Computed values

formula	symmetry	theory	result
PbSeSnTe	C2/m, monoclinic	DFT (LDA)	unit cell volume (Z = 4) 458.6 Å³; volume per atom 28.66 Å³
N$_{3}$Nb$_{2}$V	C2/m, monoclinic	SevenNet-l3i5 (machine-learned potential)	unit cell volume 246.8 Å³; number of atoms in the cell 24; volume per atom 10.28 Å³